Calculated properties

formula  space group  functional  result
BeCd6S7  R3m, No. 160  GGA-PBEsol  volume of the unit cell (hexagonal axes) 977.7 Å³; number of atoms in the cell 42; volume per atom 23.28 Å³
TiAlN2  P4/nmm, No. 129  GGA-PBEsol  volume of the unit cell (Z = 2) 70.73 Å³; volume per atom 8.842 Å³
AcCuSe2  Cmc21, No. 36  r²SCAN  volume of the unit cell (Z = 4) 403.0 Å³; volume per atom 25.19 Å³
Ge3(PO4)Cl3  R3, No. 146  r²SCAN+rVV10  volume of the unit cell (hexagonal axes) 686.7 Å³; number of atoms in the cell 33
LaCuOTe  P4/nmm, No. 129  vdW-DF2  volume of the unit cell 181.8 Å³; number of formula units Z 2
GaInAsSb  R3m, No. 160  MACE-MPA-0 (machine-learned potential)  volume of the unit cell (hexagonal axes) 356.8 Å³; number of formula units Z 3
Mg2AlSbN4  Pc, No. 7  r²SCAN+rVV10  volume of the unit cell (16 atoms) 200.2 Å³; volume per atom 12.51 Å³
PdCoSi4  R-3m, No. 166  MACE-MPA-0 (machine-learned potential)  volume of the unit cell (hexagonal axes, 18 atoms) 260.9 Å³
BaInGa3  I-4m2  HSE  volume of the unit cell (Z = 2) 245.0 Å³
L21 LuCu2In  -  r²SCAN  volume of the unit cell (Z = 4) 273.6 Å³
wurtzite BeO  P63mc  vdW-DF-cx  volume of the unit cell (Z = 2) 27.88 Å³; volume per atom 6.970 Å³
YBiFe6(BO3)8  P2  r²SCAN+U  volume of the unit cell (Z = 1) 402.8 Å³